At the r2SCAN+rVV10 level, rhombohedral Y2InP (R-3m) shows an energy above hull of 76 meV/atom, a cohesive energy of 4.90 eV/atom, a states at Fermi level of 0.43 per eV per atom, an unenhanced Sommerfeld coefficient of 4.00 mJ/(mol K²) and a density of 5.17 g/cm³.